## P6222 NbSi2(10-11) on Pna21 ZnSiN2(010)
r²SCAN+rVV10 results
minimum atom–atom distance between film and substrate: 1.77 angstrom
interface dipole barrier: -0.17 eV

## Al(110) deposited on CaI2(0001)
r²SCAN+rVV10 results
minimum atom–atom distance between film and substrate: 3.89 angstrom
interface dipole barrier: 0.293 eV

## R-3m CdCl2(0001) on Fd-3m Si(111)
r²SCAN+rVV10 results
minimum atom–atom distance between film and substrate: 3.68 angstrom

## Ti2AlN(10-10) deposited on GaSb(110)
r²SCAN+rVV10 results
minimum atom–atom distance between film and substrate: 2.54 angstrom
interface dipole barrier: -0.40 eV